Simulation summary

When C9H16BNS [Cc] is calculated with HSE06, the calculated E$_{g}$^dir is 4.30 eV and the calculated E$_{g}$^SOC is 4.26 eV.
When Ni$_{5}$PdSbTe$_{2}$ [I4mm] is calculated with r2SCAN, the worst-axis ρ$_{0λ}$ is 91.1 ×10⁻¹⁶ Ω m².
When RbUTiO$_{5}$ [C2/c] is calculated with r2SCAN+U, the ΔH$_{f}$ is -3.17 eV atom⁻¹.
When GaAlCr$_{2}$O$_{6}$ [R3] (at 300 K) is calculated with r2SCAN+U, the Λ$_{median}$ of heat-carrying phonons is 99 nm, the median group speed of heat-conducting phonon modes is 4.7 km/s and the median lifetime of the phonons responsible for heat conduction is 17 ps.